{"formula": "F6NaSb", "sg": "Fm-3m, #225", "case": "gap: HSE06, wavelength: 589, thickness: 500", "xc": "an independent-particle absorption spectrum (r²SCAN, shifted to HSE06's gap)", "V_d": 89.3}
{"formula": "Cl6Li2Se", "sg": "P1, #1", "case": "gap: HSE06, wavelength: 589, thickness: 500", "xc": "an independent-particle absorption spectrum (r²SCAN+rVV10, shifted to HSE06's gap)", "V_d": 10.7}